Computed values

## orthorhombic Ge1 Sc3 Se2 in Immm
r2SCAN+rVV10 results
volume of the unit cell: 245.2 Å³
number of formula units Z: 2

## orthorhombic intermetallic Nb₂Ru₃IrCo₂ in Pmm2
r2SCAN results
volume of the unit cell: 109.7 Å³
number of atoms in the cell: 8

## monoclinic Hg1 S1 Se3 Te1 Zn4 in Pm
PET-OMat-S+D3(BJ) (machine-learned potential) results
volume of the unit cell: 482.4 Å³
number of formula units Z: 2
volume per atom: 24.12 Å³

## monoclinic intermetallic Ba₂Pd₂Bi in C2/c
r2SCAN+rVV10 results
volume of the unit cell: 562.2 Å³
number of atoms in the cell: 20

## trigonal magnesium mercury telluride MgHgTe₂ in P3m1
PET-OMAD-S (machine-learned potential) results
volume of the unit cell: 135.9 Å³
number of formula units Z: 1
volume per atom: 33.98 Å³

## delta-Al₃Ni₂
EAM (force field) results
volume of the unit cell (5 atoms): 67.15 Å³

## trigonal intermetallic Co₂PdAl₃ in P3̄m1
PBEsol results
volume of the unit cell (Z = 1): 73.74 Å³

## 2H-CsNiF₃
r2SCAN+U results
volume of the unit cell: 175.9 Å³
number of formula units Z: 2

## Ru3PdAl4 in Pmmm
r2SCAN results
volume of the unit cell (8 atoms): 107.3 Å³

## tetragonal barium platinum ruthenium germanide BaPtRuGe₂ in I4̄m2
SevenNet-0 (machine-learned potential) results
volume of the unit cell: 219.4 Å³
number of formula units Z: 2
volume per atom: 21.94 Å³

## SrMg2Ag4Zn in R-3m
r2SCAN results
volume of the unit cell (hexagonal axes, 24 atoms): 513.1 Å³

## Pt2Si in P63/mmc
PBE results
volume of the unit cell: 91.34 Å³
number of atoms in the cell: 6
volume per atom: 15.22 Å³

## tetragonal Ge2 Hf1 Nb1 O8 in P4̄m2
MACE-MPA-0 (machine-learned potential) results
volume of the unit cell: 128.7 Å³
number of atoms in the cell: 12

## tetragonal intermetallic Hf₄RhZn in P4/mmm
r2SCAN results
volume of the unit cell (Z = 1): 114.5 Å³

## TlAg2InS4 in I-4
r2SCAN+rVV10 results
volume of the unit cell (Z = 2): 396.0 Å³

## CaCu5-type LaCo₅
PBE results
volume of the unit cell: 87.24 Å³
number of atoms in the cell: 6
volume per atom: 14.54 Å³

## tetragonal intermetallic CrNi₁₂Zn₃ in P4/mmm
r2SCAN results
volume of the unit cell (16 atoms): 175.7 Å³

## zinc-blende CrTe
r2SCAN results
volume of the unit cell (8 atoms): 243.4 Å³

## monoclinic Ge3 Ni4 Si1 in Pm
MACE-MPA-0 (machine-learned potential) results
volume of the unit cell: 106.3 Å³
number of formula units Z: 1

## LuGaO2 in P63mc
r2SCAN results
volume of the unit cell: 128.9 Å³
number of atoms in the cell: 8

## tetragonal cadmium magnesium selenide Cd₂MgSe₃ in I4̄m2
PBE results
volume of the unit cell: 344.1 Å³
number of atoms in the cell: 12
volume per atom: 28.67 Å³

## cubic intermetallic Zr₆InZn in Pm3̄
rSCAN results
volume of the unit cell (Z = 1): 172.1 Å³

## monoclinic potassium calcium copper fluoride K₂CaCu₃F₁₂ in C2/m
r2SCAN results
volume of the unit cell: 514.8 Å³
number of atoms in the cell: 36

## rock-salt CaO in Fm-3m
MS2 results
volume of the unit cell: 111.2 Å³
number of atoms in the cell: 8